DFT results

[r2SCAN] Ga₂PdSr₂Zn (space group Ibam): bulk elastic modulus = 41 GPa
[r2SCAN] ZrMoGe (space group Pnma): real part of the dielectric constant at a wavelength of 633 nm = 7.5, ε2 at 633 nm = 23
[r2SCAN+rVV10] ThNI (space group P4/nmm), at 300 K: lattice thermal conductivity along the a axis within a single 100 nm grain = 8.8 W m-1 K-1, lattice contribution to the thermal conductivity along b within one grain of size 100 nm = 8.8 W m-1 K-1, lattice thermal conductivity κL of an individual 100 nm crystallite along the c axis = 0.74 W m-1 K-1
[HSE06] m-hafnium oxide, pair made of a nitrogen atom occupying an oxygen lattice site and a tantalum atom occupying a hafnium lattice site (N_O–Ta_Hf): binding energy of the complex (N_O[+2] + Ta_Hf[+1] -> (N_O–Ta_Hf)[+3], isolated defects minus complex) = -0.31 eV, binding energy of the complex (N_O[-1] + Ta_Hf[+1] -> (N_O–Ta_Hf)[0], isolated defects minus complex) = 0.60 eV, binding energy of the complex (N_O[-1] + Ta_Hf[0] -> (N_O–Ta_Hf)[-1], isolated defects minus complex) = 0.13 eV, binding energy of the complex (N_O[-1] + Ta_Hf[-1] -> (N_O–Ta_Hf)[-2], isolated defects minus complex) = -0.21 eV
[r2SCAN+rVV10] MnSe₄Te (space group C2/m), calculated at 600 K: median speed of the phonons responsible for heat conduction along the hardest heat-flow direction = 0.88 km s⁻¹, median heat-carrier lifetime in the least thermally conductive direction = 16 ps
[HSE06+D3(BJ)] BiSb3P4Se4 (space group P1): calculated minimum direct band gap = 1.242 eV
[HSE06] AsBiCa₄I₂ (space group P2/m): calculated lowest direct bandgap = 1.52 eV, calculated electronic band gap Eg with SOC included = 1.16 eV, calculated smallest same-k valence-to-conduction gap with SOC = 1.19 eV
[r2SCAN+rVV10] Ge₃La₈Se₅ (101̄1) (space group R3̄m), 2 Se (out of GeSe₃) termination above 4 La: E_vac − EF = 3.90 eV
[band alignment in G0W0 (on r2SCAN's bands)] CaSn₄Te₅ (001) (space group I4/mmm), against: InP (remark: about 0.5 eV more on a face of like energy): surface ionization energy (G0W0) = 4.50 eV, surface G0W0 electron affinity = 3.87 eV, G0W0 hole injection barrier from InP = -1.49 eV, G0W0 limiting barrier height from InP = -1.49 eV
[HSE06+BSE] Ag₂K₂Se₄Ti (space group C222): lowest direct exciton binding energy = 0.441 eV
[rev-vdW-DF2] Co₄NiTi (space group F4̄3m): ΔHf = -0.12 eV/atom
[r2SCAN] As₂MnPd₈ (space group Cm): maximum spin moment within an atomic sphere = 4.24 Bohr magnetons
[HSE06] MgSrZn₂ (space group R3̄m): calculated bandgap = 0.00 eV
[r2SCAN+rVV10] H₄INa (space group Immm): E above hull = 47 meV per atom, atomization energy per atom = 2.43 eV/atom, calculated density = 2.07 g cm⁻³, ΔHf (incl. SOC) = -0.442 eV/atom
[r2SCAN] Al₅Co₆Mn (space group Cmmm): ΔHf = -0.46 eV/atom
[r2SCAN+rVV10] CsFeS2 (space group Immm): phonon free energy at 50 K = 32 meV per atom, phonon free energy at 100 K = 26 meV per atom, phonon free energy at 200 K = 3 meV per atom, phonon free energy at 298 K = -31 meV per atom, phonon free energy at 600 K = -176 meV per atom, phonon free energy at 1000 K = -427 meV per atom